Task: estimate the r²SCAN+rVV10 with HSE06 band edges result for a Se(Te) center in InSiTe3 (No. 162) (at the allowed chemical potentials that minimize its formation energy).
Answer: ΔH_f (E_F = E_VBM + E_g/2) 0.08 eV

Q: What does r²SCAN+rVV10 give for K2BaHgAs2 (Pmc21)?
A: The Ba-5d N(E_F) per eV per Ba atom is 0.003, the Hg-5d N(E_F) per eV per Hg atom is 0.001, the As-4s N(E_F) per eV per As atom is 0.00 and the As-4p N(E_F) per eV per As atom is 0.031.